DFT results

formula & space group & functional & volume of the unit cell [Å³] & number of formula units Z & volume per atom [Å³] \\
\hline
rock-salt scandium phosphide & Fm-3m, No. 225 & rev-vdW-DF2 & 148.6 & 4 & 18.57 \\